Calculated properties

Crystal	Space group	Theory	Highest LO frequency of the IR-active modes [cm⁻¹]
orthorhombic Ca$_2$Ge	-	r2SCAN	227
Co$_2$VO$_3$(PO$_4$)	Cm	r2SCAN+U and HSE06	1155